compound & symmetry & method & result \\
\hline
beta-mercury(II) sulfide & F-43m, no. 216 & TM & unit cell volume (8 atoms) 207.7 Å³ \\
La4Co2Cu & Cmcm & DFT-r2SCAN & unit cell volume (Z = 4) 735.6 Å³ \\
SnTa3S6 & P6322 & r2SCAN+rVV10 & unit cell volume (20 atoms) 416.4 Å³; volume per atom 20.82 Å³ \\
tetragonal potassium tetrahydridoborate & - & DFT-PBEsol & unit cell volume 140.0 Å³; number of atoms in the cell 12 \\
ordered Pb2Bi2Se2.5Te2.5 & Pm, no. 6 & rev-vdW-DF2 & unit cell volume 571.8 Å³; number of atoms in the cell 18 \\
CdIn2Se4 & P-42m & SevenNet-l3i5 (machine-learned potential) & unit cell volume 213.1 Å³; number of formula units Z 1; volume per atom 30.44 Å³ \\
NaCl-type stannous selenide & - & DFT-PBEsol & unit cell volume 209.6 Å³; number of atoms in the cell 8 \\
Nb3TiC3 & R3m, no. 160 & r2SCAN+SOC & unit cell volume (hexagonal axes, Z = 3) 257.9 Å³ \\